First-principles data

Q: What does r²SCAN give for Ni1 Zn2 Zr1 [F-43m, cubic]?
A: The calculated band gap is 0.00 eV.

Q: What does GGA-PBEsol give for Fe1 Ni1 Pt2 [P4/mmm, tetragonal]?
A: The calculated band gap is 0.00 eV.

Task: estimate the HSE result for Ga1 Ir1 Mg1 Ti1 [F-43m, cubic].
Answer: calculated band gap 1.64 eV

Q: What does HSE give for C<sub>12</sub>H<sub>12</sub>CdI<sub>2</sub>N<sub>2</sub> [C2/c, monoclinic]?
A: The calculated band gap is 2.99 eV.

Q: What does HSE give for Au1 Cu3 O8 Rb4 [Cm, monoclinic] (remark: doubtful: two programs disagree under PBEsol)?
A: The calculated band gap is 2.62 eV.

Q: What does HSE give for Ra2HIO6 [Cm]?
A: The calculated band gap is 4.10 eV.

Q: What does r²SCAN give for Cu2Au3Sn [Cmmm]?
A: The calculated band gap is 0.00 eV.

Q: What does r²SCAN give for ScFeZn [Imma]?
A: The calculated band gap is 0.00 eV.

Task: estimate the HSE result for Mg1 N3 Sc1 Zr1 [R3m, rhombohedral].
Answer: calculated band gap 2.47 eV

Q: What does GGA-PBEsol give for As1 Ba2 Bi1 Li2 [P-6m2, hexagonal]?
A: The calculated band gap is 0.61 eV.

Q: What does LDA (VWN) give for Au4 Sc1 Sn1 [F-43m, cubic]?
A: The calculated band gap is 0.00 eV.

Task: estimate the HSE result for Ca2 Np1 O5 [C2/c, monoclinic].
Answer: calculated band gap 3.83 eV

Task: estimate the HSE result for F4 Mn1 Sr1 [Cmcm, orthorhombic].
Answer: calculated band gap 4.50 eV

Q: What does PBEsol+DMFT give for TiNi2Si6 [P-3m1]?
A: The calculated band gap is 0.00 eV.

Task: estimate the GW (G₀W₀@r²SCAN) result for zirconium molybdate [C2/m, monoclinic].
Answer: calculated band gap 4.85 eV

Q: What does HSE give for Pb(IO3)2 [P21/c]?
A: The calculated band gap is 4.54 eV.